First-principles data

When As₇Mn₁₂Sr₂ (space group #174) is calculated with r2SCAN, the E_above_hull is 96 meV/atom, the cohesive energy is 3.48 eV atom⁻¹, the density of states at the Fermi level is 0.49 per eV per atom, the band-structure Sommerfeld coefficient γ_band is 24.4 mJ/(mol K²) and the ρ_calc is 6.15 g/cm³. We ran r2SCAN on In₂YZr (space group #47) and found that its E_above_hull is 43 meV/atom, its cohesive energy is 4.14 eV atom⁻¹, its density of states at the Fermi level is 0.53 per eV per atom, its band-structure Sommerfeld coefficient γ_band is 5.04 mJ/(mol K²) and its ρ_calc is 7.08 g/cm³. We ran r²SCAN+rVV10 on PdPtSb6 (space group C2/m) and found that its E_above_hull is 68 meV/atom, its cohesive energy is 3.68 eV atom⁻¹, its density of states at the Fermi level is 0.59 per eV per atom, its band-structure Sommerfeld coefficient γ_band is 11.12 mJ/(mol K²), its ρ_calc is 8.09 g/cm³ and its formation enthalpy with spin-orbit coupling is -0.253 eV atom⁻¹. We ran r2SCAN on C₃Ta₄Zn (space group #194) and found that its E_above_hull is 21 meV/atom, its cohesive energy is 7.62 eV atom⁻¹, its density of states at the Fermi level is 0.08 per eV per atom, its band-structure Sommerfeld coefficient γ_band is 1.44 mJ/(mol K²), its ρ_calc is 13.53 g/cm³ and its formation enthalpy with spin-orbit coupling is -0.602 eV atom⁻¹.